First-principles data

Task: estimate the PBEsol result for InAl4AsSb4 (R3m) (-1.5% uniaxial strain along [11-20]).
Answer: average volume per atom 28.7 A^3/atom

Task: estimate the r²SCAN result for RhNbO4 (Cmmm).
Answer: Pugh's ratio B/G 3.34, longitudinal wave velocity 7.33 km/s, v_t 3.39 km/s, mean sound speed 3.82 km/s, Θ_D 509 K and minimum lattice thermal conductivity 1.6 W m-1 K-1

Task: estimate the r²SCAN result for Ca2Pd4Ga3Al (P-4m2).
Answer: colour parameter L* 89, colour parameter a* -2, color parameter b* 12 and chroma in the CIE L*a*b* colour space 12

Q: What does r²SCAN give for a Mn2Ge(10-10) slab (P63/mmc)?
A: The surface energy per unit area is 1.32 J/m2.

Q: What does r²SCAN with HSE06 band edges give for interstitial Al in AlTaO4 (C2/m)?
A: The number of unpaired spins in charge state +3 is 0.00, the number of unpaired spins in charge state +2 is 1, the number of unpaired spins in charge state +1 is 0.00 and the number of unpaired spins in charge state -1 is 0.00.

Q: What does SCAN give for NbIrNiAl (P42/mmc)?
A: The DOS within ~0.2 eV of E_F is 0.630 states/eV per atom.

Task: estimate the r²SCAN result for Zr3Ru3Ge2Si (P-62m).
Answer: average volume per atom 16.2 A^3/atom

Q: What does HSE06 give for Ag3BiS4 (I-42m)?
A: The E_form is -0.08 eV/atom.